Calculated properties

SevenNet-0+D3(BJ) (machine-learned potential) predicts that ZrHf2Se6 (P-31m) has a volume of the unit cell of 217.5 Å³ and a number of atoms in the cell of 9. SevenNet-l3i5 (machine-learned potential) gives In2AuSb3 (P-3m1) a volume of the unit cell of 167.9 Å³ and a number of atoms in the cell of 6. MACE-MPA-0 (machine-learned potential) gives Sr2HfTiO6 (I4/m) a volume of the unit cell of 261.7 Å³ and a number of formula units Z of 2. r²SCAN gives Y3GeN (Cmcm) a volume of the unit cell of 421.4 Å³ and a number of formula units Z of 4. r²SCAN predicts that Sc2Te (Pnma) has a volume of the unit cell (Z = 12) of 853.6 Å³. PBEsol gives GaNbC2 (P63mc) a volume of the unit cell (8 atoms) of 104.9 Å³ and a volume per atom of 13.11 Å³. r²SCAN predicts that Sr3La8Al16Th5O48 (I-42m) has a volume of the unit cell (Z = 2) of 1736 Å³. PBEsol gives GeSi5 (P3m1) a volume of the unit cell (Z = 1) of 122.5 Å³. PBEsol predicts that cubic SrRuO3 (remark: doubtful) has a volume of the unit cell (5 atoms) of 59.66 Å³ and a volume per atom of 11.93 Å³. PBEsol predicts that Zn4S3Se (Cm) has a volume of the unit cell of 319.7 Å³ and a number of formula units Z of 2. PBEsol predicts that Sr2LaRuO6 (R-3) has a volume of the unit cell (hexagonal axes, Z = 3) of 436.0 Å³ and a volume per atom of 14.53 Å³. LDA predicts that GaB3N2P2 (Imm2) has a volume of the unit cell of 220.4 Å³, a number of formula units Z of 2 and a volume per atom of 13.78 Å³. PBEsol gives MgHfS3 (P4mm) a volume of the unit cell (Z = 1) of 123.6 Å³. GFN1-xTB (tight binding) gives In2Ga3As5 (Imm2) a volume of the unit cell of 491.9 Å³ and a number of formula units Z of 2. r2SCAN+D3(BJ)-ATM gives Sr2CaHf3O9 (P4/mmm) a volume of the unit cell (Z = 1) of 206.6 Å³. PBEsol predicts that Pb2CdSeTe2 (C2/m) has a volume of the unit cell (24 atoms) of 712.2 Å³.